PET-OMat-S+D3(BJ) (machine-learned potential) gives O3-NiO2 a volume of the conventional unit cell (hexagonal axes, 9 atoms) of 95.17 Å³.